[r2SCAN meta-GGA] CIrLa (P42/mmc, #131): bulk modulus = 143 GPa
[r²SCAN+rVV10] AgRbSe (P63/mmc, #194): bulk modulus = 34 GPa